Simulation summary

SrInFeF6 [P3m1] by GGA-PBEsol => cell volume V (Z = 1) 122.4 Å³
Mo1 Pt4 [I4/m] by MEAM (force field) => unit cell volume 149.0 Å³, number of atoms in the cell 10
Al [Fm-3m] by r²SCAN => volume of the unit cell (4 atoms) 63.84 Å³, volume per atom 15.96 Å³
Co3 Cu1 Ni2 Pt6 [C2/m] by r²SCAN => unit-cell volume 321.9 Å³, number of atoms in the cell 24
CeSi [Pnma] by r²SCAN0 => unit cell volume 198.9 Å³, number of atoms in the cell 8, volume per atom 24.86 Å³
Co4 Fe5 [I4/mmm] by r²SCAN => unit cell volume (18 atoms) 205.2 Å³
CuMg8Ni15O24 [Cm] by r²SCAN+U => conventional cell volume 882.2 Å³, number of formula units Z 2
Au2 Be1 Ge1 O4 [I-4] by GGA-PBEsol => cell volume (Z = 2) 189.8 Å³
C2 V3 [Cmcm] by GGA-PBEsol => volume of the unit cell 190.3 Å³, number of atoms in the cell 20
Ni4 O12 P3 [I-42d] by r²SCAN+U => volume of the conventional unit cell 776.0 Å³, number of atoms in the cell 76, volume per atom 10.21 Å³
TaPtSe3Te [P3m1] by r²SCAN+D3(BJ) => unit cell volume 140.3 Å³, number of atoms in the cell 6
Be2 Lu1 Ni1 Si1 [I4mm] by r²SCAN => cell volume (Z = 2) 133.5 Å³
FeB-type YNi [Pnma] by PET-OMAD-S (machine-learned potential) => cell volume 154.9 Å³, number of formula units Z 4
HgB2O3F2 [Cmc21] by r²SCAN+rVV10 => cell volume V 327.0 Å³, number of atoms in the cell 32
Hf3 Nb1 Rh12 [Im-3m] by r²SCAN => cell volume V (Z = 2) 475.1 Å³
O3 Sc1 Y1 [P6_3/mmc] by GGA-PBE => unit-cell volume 143.1 Å³, number of atoms in the cell 10